DFT results

* manganese hafnium nitride (MnHfN2) [I4_1/amd]: r²SCAN cell volume (Z = 4) 180.6 Å³
* potassium tantalum oxide (KTaO3) [Amm2]: r²SCAN cell volume (Z = 2) 127.1 Å³, volume per atom 12.71 Å³